DFT results

GaSrSb in P3m1, No. 156 / BEEF-vdW / average electron effective mass 0.32 m₀
Ag2BaCl8 in I422, No. 97 / r2SCAN+rVV10 shifted to the HSE06 gap / calculated absorption threshold measured from the band-gap energy 0.28 eV / direct absorption onset at α = 10 μm⁻¹ 2.04 eV / direct absorption coefficient at 589 nm 12 per μm / η_max of an ideal 0.5 μm thick solar cell (direct transitions only) 20.8 %
ordered TlBr0.75Cl0.25 in P2/c, No. 13 / r2SCAN+rVV10 / NN Tl–Cl separation 3.20 Å / NN Tl–Br separation 3.26 Å
Ir2La2O (331) in Fd-3m, No. 227 / r2SCAN / surface energy γ 1.18 J m⁻²
CuBa2IO6 in I4/mmm, No. 139 / r2SCAN / wavelength of the dip in R(λ) 430 nm / R at the reflectance dip 5 %
Sc3IrAl3Ge2 in P-62m / r2SCAN / magnitude of CQ(Al) 9.95 MHz / position of the highest-frequency peak in the aluminum NQR spectrum 2.82 MHz / EFG Vzz (Ge) -5.34 ×10²¹ V/m² / ηQ(Ge) 0.00 / magnitude of CQ(Ge) 25.3 MHz / position of the highest-frequency peak in the germanium NQR spectrum 4.22 MHz
Cu5GeP in P4/mmm, No. 123 / r2SCAN / NN Cu–P separation 2.34 Å / minimum Cu–Cu interatomic distance 2.57 Å / NN Cu–Ge separation 2.57 Å
TiVC in Pmn21 / LDA / formation energy from the elements -0.61 eV atom⁻¹
Ga3Fe2Y3O12 garnet / r2SCAN+U / NN Ga–O separation 1.84 Å / NN Fe–O separation 2.03 Å / NN Y–O separation 2.35 Å
CdZnS2 in I-42d, (102) surface / r2SCAN / valence band maximum below the vacuum level 6.27 eV
D019 Ir3Mo / r2SCAN / cell length a 5.503 Å / unit-cell parameter c 4.387 Å / crystal density 19.42 g cm⁻³ / average nearest-neighbour interatomic distance 2.707 Å [experiment: a = 5.487, c = 4.385 Å (MgCd3 type)]
Nb8Au in I4/mmm, (110) surface, 13.7 Å film / HISS / calculated Eg 0.00 eV
C24H24I2S2Si2 in P-1 / r2SCAN+rVV10 / mean Si Bader volume 4.5 Å3 / mean C Bader volume 11.6 Å3 / mean H Bader volume 7.1 Å3 / mean S Bader volume 25.5 Å3 / mean I Bader volume 47.2 Å3
C7H9NO2S in P1, No. 1 / r2SCAN+rVV10 / density-of-states mass of conduction electrons 5.5 m₀ / effective density of states at the conduction band edge at room temperature 3.2e+20 cm⁻³ / E_CB2 − E_CB1 0.06 eV / hole effective mass 6.4 m₀ / effective hole mass for density of states calculations 8.7 m₀ / effective density of states in the valence band at room temperature 6.4e+20 cm⁻³
Ba2Cu2HfSe5 in C2/m / r2SCAN+rVV10 / EFG Vzz (Ba) -7.06 ×10²¹ V/m² / ηQ(Ba) 0.95 / magnitude of CQ(Ba) 40.3 MHz / position of the highest-frequency peak in the barium NQR spectrum 23.0 MHz / EFG Vzz (Cu) 1.58 ×10²¹ V/m² / ηQ(Cu) 0.07
IrSnPb in P4/nmm, 1 + 1 superlattice / mBEEF / formation energy from the elements -0.15 eV atom⁻¹